{"formula": "Ba2 S5 Sb2", "sg": "P2_1/c", "xc": "r²SCAN", "volume of the unit cell [Å³]": 520.9, "number of formula units Z": 2, "volume per atom [Å³]": 28.94}
{"formula": "Hf2 Mg1 Zr1", "sg": "P4mm", "xc": "LAK", "volume of the unit cell (4 atoms) [Å³]": 93.75, "volume per atom [Å³]": 23.44}